Calculated properties

LaScTeO6 (P-31c, trigonal) / r2SCAN, harmonic / upper-to-lower edge frequency ratio of the lowest phonon band gap (r2SCAN, 1 if no gap): 1.08 / zero-point energy (r2SCAN): 67.9 meV per atom / harmonic vibrational entropy at 298 K from r2SCAN: 175.5 J/(mol K)
Be15In2Ge15N32 (P1, triclinic) / r2SCAN, harmonic / upper-to-lower edge frequency ratio of the lowest phonon band gap (r2SCAN, 1 if no gap): 1.23 / zero-point energy (r2SCAN): 97.3 meV per atom / harmonic vibrational entropy at 298 K from r2SCAN: 710 J/(mol K)
La3RuAg (Pnma, orthorhombic) / r2SCAN+rVV10, harmonic / upper-to-lower edge frequency ratio of the lowest phonon band gap (r2SCAN, 1 if no gap): 1.16 / zero-point energy (r2SCAN): 15.4 meV per atom / harmonic vibrational entropy at 298 K from r2SCAN: 251.5 J/(mol K)
TiMoB (Cmcm, orthorhombic) / r2SCAN, harmonic / upper-to-lower edge frequency ratio of the lowest phonon band gap (r2SCAN, 1 if no gap): 1.33 / zero-point energy (r2SCAN): 66.3 meV per atom / harmonic vibrational entropy at 298 K from r2SCAN: 53.7 J/(mol K)
Sc2OSe2 (Pnma, orthorhombic) / r2SCAN, harmonic / upper-to-lower edge frequency ratio of the lowest phonon band gap (r2SCAN, 1 if no gap): 1.07 / zero-point energy (r2SCAN): 43.0 meV per atom / harmonic vibrational entropy at 298 K from r2SCAN: 140.0 J/(mol K)
V3GaC (Cmcm, orthorhombic) / r2SCAN, harmonic / upper-to-lower edge frequency ratio of the lowest phonon band gap (r2SCAN, 1 if no gap): 1.74 / zero-point energy (r2SCAN): 58.9 meV per atom / harmonic vibrational entropy at 298 K from r2SCAN: 106.5 J/(mol K)
Hf4N5 (I4/m, tetragonal) / r2SCAN, harmonic / upper-to-lower edge frequency ratio of the lowest phonon band gap (r2SCAN, 1 if no gap): 1.4 / zero-point energy (r2SCAN): 63.7 meV per atom / harmonic vibrational entropy at 298 K from r2SCAN: 190.8 J/(mol K)
SrCu2O3 (Cmmm, orthorhombic) / harmonic phonons (r2SCAN, with PBEsol+U's Born charges) / upper-to-lower edge frequency ratio of the lowest phonon band gap (r2SCAN, 1 if no gap): 1.06 / zero-point energy (r2SCAN): 53.4 meV per atom / harmonic vibrational entropy at 298 K from r2SCAN: 141.6 J/(mol K) / harmonic vibrational heat capacity at 298 K calculated with r2SCAN: 124.2 J/(mol K) / volumetric heat capacity at 298 K in the harmonic approximation (r2SCAN): 2.611 MJ/(m³·K)
Ba2CaBi2 (Pnma, orthorhombic) / r2SCAN+rVV10, harmonic / upper-to-lower edge frequency ratio of the lowest phonon band gap (r2SCAN, 1 if no gap): 1.22 / zero-point energy (r2SCAN): 16.0 meV per atom / harmonic vibrational entropy at 298 K from r2SCAN: 255.0 J/(mol K)
Ti2Os2Ir2ZnSi (R-3m, rhombohedral), element: Zn / r2SCAN, harmonic / upper-to-lower edge frequency ratio of the lowest phonon band gap (r2SCAN, 1 if no gap): 1.04 / zero-point energy (r2SCAN): 37.8 meV per atom / harmonic vibrational entropy at 298 K from r2SCAN: 230.4 J/(mol K) / average vibrational frequency of Zn (r2SCAN): 195 cm-1 / mean force constant of Zn (r2SCAN): 154 N/m / 1D u_rms(Zn) at 0 K (r2SCAN): 0.0378 angstrom
AcNi2 (P6/mmm, hexagonal) / r2SCAN, harmonic / upper-to-lower edge frequency ratio of the lowest phonon band gap (r2SCAN, 1 if no gap): 1 / zero-point energy (r2SCAN): 22.7 meV per atom / harmonic vibrational entropy at 298 K from r2SCAN: 123.6 J/(mol K)
BiZr2O2 (I4/mmm, tetragonal) / r2SCAN+rVV10, harmonic / upper-to-lower edge frequency ratio of the lowest phonon band gap (r2SCAN, 1 if no gap): 1.26 / zero-point energy (r2SCAN): 48.2 meV per atom / harmonic vibrational entropy at 298 K from r2SCAN: 133.5 J/(mol K)
LaTiNbO6 (P3, trigonal) / r2SCAN, harmonic / upper-to-lower edge frequency ratio of the lowest phonon band gap (r2SCAN, 1 if no gap): 1.04 / zero-point energy (r2SCAN): 65.9 meV per atom / harmonic vibrational entropy at 298 K from r2SCAN: 185.4 J/(mol K) / volumetric heat capacity at 298 K in the harmonic approximation (r2SCAN): 2.337 MJ/(m³·K)
GaGe2Sb (R3m, rhombohedral) / r2SCAN, harmonic / upper-to-lower edge frequency ratio of the lowest phonon band gap (r2SCAN, 1 if no gap): 1 / zero-point energy (r2SCAN): 30.5 meV per atom / harmonic vibrational entropy at 298 K from r2SCAN: 140.0 J/(mol K) / volumetric heat capacity at 298 K in the harmonic approximation (r2SCAN): 1.504 MJ/(m³·K)
VTc2Ge (Fm-3m) / r2SCAN+rVV10, harmonic / upper-to-lower edge frequency ratio of the lowest phonon band gap (r2SCAN, 1 if no gap): 1 / zero-point energy (r2SCAN): 37.0 meV per atom / harmonic vibrational entropy at 298 K from r2SCAN: 112.4 J/(mol K)
Ag4Zn3 (I4/mmm, tetragonal) / r2SCAN, harmonic / upper-to-lower edge frequency ratio of the lowest phonon band gap (r2SCAN, 1 if no gap): 1 / zero-point energy (r2SCAN): 20.8 meV per atom / harmonic vibrational entropy at 298 K from r2SCAN: 297.5 J/(mol K)
YbGa2 (P63/mmc, hexagonal) / r2SCAN, harmonic / upper-to-lower edge frequency ratio of the lowest phonon band gap (r2SCAN, 1 if no gap): 1 / zero-point energy (r2SCAN): 23.8 meV per atom / harmonic vibrational entropy at 298 K from r2SCAN: 119.1 J/(mol K)
3R-CuRhO2, element: Cu / r2SCAN, harmonic / upper-to-lower edge frequency ratio of the lowest phonon band gap (r2SCAN, 1 if no gap): 1.23 / zero-point energy (r2SCAN): 69.1 meV per atom / harmonic vibrational entropy at 298 K from r2SCAN: 79.2 J/(mol K) / average vibrational frequency of Cu (r2SCAN): 165 cm-1 / mean force constant of Cu (r2SCAN): 174 N/m / 1D u_rms(Cu) at 0 K (r2SCAN): 0.0485 angstrom
marcasite-type RuAs2 (Pnnm, orthorhombic) / r2SCAN, harmonic / upper-to-lower edge frequency ratio of the lowest phonon band gap (r2SCAN, 1 if no gap): 1 / zero-point energy (r2SCAN): 38.9 meV per atom / harmonic vibrational entropy at 298 K from r2SCAN: 81.3 J/(mol K)
MgO2 (Pnnm, orthorhombic) / r2SCAN, harmonic / upper-to-lower edge frequency ratio of the lowest phonon band gap (r2SCAN, 1 if no gap): 1.49 / zero-point energy (r2SCAN): 78.3 meV per atom / harmonic vibrational entropy at 298 K from r2SCAN: 42.9 J/(mol K)
Bi3InS6 (P21/m) / r2SCAN+rVV10, harmonic / upper-to-lower edge frequency ratio of the lowest phonon band gap (r2SCAN, 1 if no gap): 1 / zero-point energy (r2SCAN): 30.3 meV per atom / harmonic vibrational entropy at 298 K from r2SCAN: 368 J/(mol K)
Ba4Zr3O10 (I4/mmm, tetragonal) / r2SCAN, harmonic / upper-to-lower edge frequency ratio of the lowest phonon band gap (r2SCAN, 1 if no gap): 1.11 / zero-point energy (r2SCAN): 49.8 meV per atom / harmonic vibrational entropy at 298 K from r2SCAN: 450 J/(mol K)
Mg3Ni20B6 (Fm-3m, cubic) / r2SCAN, harmonic / upper-to-lower edge frequency ratio of the lowest phonon band gap (r2SCAN, 1 if no gap): 1.1 / zero-point energy (r2SCAN): 52.2 meV per atom / harmonic vibrational entropy at 298 K from r2SCAN: 650 J/(mol K) / volumetric heat capacity at 298 K in the harmonic approximation (r2SCAN): 3.54 MJ/(m³·K)
LaScS3 (Pnma, orthorhombic), element: La / r2SCAN, harmonic / upper-to-lower edge frequency ratio of the lowest phonon band gap (r2SCAN, 1 if no gap): 1.05 / zero-point energy (r2SCAN): 36.5 meV per atom / harmonic vibrational entropy at 298 K from r2SCAN: 152.5 J/(mol K) / average vibrational frequency of La (r2SCAN): 100 cm-1 / mean force constant of La (r2SCAN): 106 N/m / 1D u_rms(La) at 0 K (r2SCAN): 0.0389 angstrom